IrPtCuAl [F-43m] / DFT-r2SCAN / nearest neighbours (Ir–Cu): 2.59 Å / nearest neighbours (Pt–Al): 2.59 Å
Rb2RuBr2F4 [P-1] / DFT-r2SCAN / nearest neighbours (Ru–F): 1.90 Å / nearest neighbours (Ru–Br): 2.49 Å / nearest neighbours (Rb–F): 2.85 Å
ZrPdPtZn [F-43m] / DFT-r2SCAN / nearest neighbours (Pd–Zn): 2.77 Å / nearest neighbours (Zr–Pd): 2.77 Å / nearest neighbours (Zr–Pt): 2.77 Å
CmFePO [P4/nmm] / DFT-r2SCAN / nearest neighbours (Cm–O): 2.30 Å / nearest neighbours (Fe–P): 2.31 Å
Sc2HfN2 [R-3m] / DFT-r2SCAN / nearest neighbours (Sc–N): 2.22 Å / nearest neighbours (Hf–N): 2.26 Å
TlDyIn2Cl6 [R3] / r²SCAN+rVV10 / nearest neighbours (Dy–Cl): 2.61 Å / nearest neighbours (In–Cl): 2.99 Å / nearest neighbours (Tl–Cl): 3.07 Å
Li2Pd(OH)6 [P-3] / r²SCAN+rVV10 / nearest neighbours (O–H): 0.98 Å / nearest neighbours (Pd–O): 2.00 Å / nearest neighbours (Li–O): 2.03 Å
C12H17AlK4O18 [P-1] / r²SCAN+rVV10 / nearest neighbours (H–O): 0.97 Å / nearest neighbours (H–C): 1.09 Å / nearest neighbours (C–O): 1.24 Å / nearest neighbours (Al–O): 1.83 Å / nearest neighbours (K–O): 2.72 Å